Computed values

When LiY<sub>2</sub>RuO<sub>6</sub> in P2<sub>1</sub>/c, monoclinic is calculated with AM05 (remark: not the ground state), the total magnetic moment is 3.0 μB/formula unit.

We ran r2SCAN+U+rVV10 on SrCuO2(O2) in P-1 and found that its total magnetic moment is 0.00 μB/formula unit.

We ran r2SCAN+U on Na<sub>3</sub>FePd<sub>2</sub>O<sub>6</sub> in P-1, triclinic and found that its total magnetic moment is 0.00 μB/formula unit.

We ran PBEsol+SOC on MnGe in P6/mmm, hexagonal and found that its total magnetic moment is 1.94 μB/formula unit.

When K3ScCr2S6 in C2/m is calculated with r²SCAN, the total magnetic moment is 6.0 μB/formula unit.

When W<sub>2</sub>O<sub>7</sub> in R3, rhombohedral is calculated with r²SCAN (remark: the magnetic order is undecided), the total magnetic moment is 1.00 μB/formula unit.

We ran r2SCAN+SOC on Co<sub>2</sub>FeZn in P4/mmm, tetragonal (remark: other calculations of this phase find no net moment) and found that its total magnetic moment is 6.12 μB/formula unit.

When NbMnAs in Pnma is calculated with GGA-PBE, the total magnetic moment is 0.00 μB/formula unit.